Simulation summary

rooseveltite (bismuth arsenate), (001) surface plane, O-terminated, with 2 O beneath, from the bulk band edges
functional: HSE06
E_vac − E_VBM: 8.8 eV